crystal	space group	method	remark	magnetic moment [μB/formula unit]
Al2N3Sc	No. 164	r2SCANh	-	0.00
CN8Zr7	No. 2	DFT-r2SCAN	-	0.00
CaO4V2	No. 20	r2SCAN+U	-	0.00
N2OSrU	No. 74	DFT-r2SCAN	-	0.00
LiNbO3-type NiO3Ti	-	WC	not the ground state	2.0
Al3Cr4Fe8Ga	No. 215	DFT-PBEsol	doubtful; another spin order may be lower	10.47
CuNbF8	P2/c	r2SCAN+rVV10	the magnetic order is undecided	2.0
ReSSe3W	No. 156	PBE+D3(BJ)	-	0.29
Fe2LiN3Sr2	No. 15	DFT-r2SCAN	-	0.00
NiSb2Ti4	No. 140	DFT-r2SCAN	-	0.00
Ba2HfMnO6	No. 123	DFT (LDA)	not the ground state	3.00
Cs2Ge3Hf2O16Ta2	No. 35	r2SCANh	-	0.00
Ta8W6Mo2PtC8N7	P-6m2	DFT-r2SCAN	-	0.00
CuNi2O6Te	No. 2	DFT-r2SCAN	-	0.00
Co2Ga3Ni	No. 164	DFT-r2SCAN	-	1.88
O3TaTl	No. 99	DFT-r2SCAN	-	0.00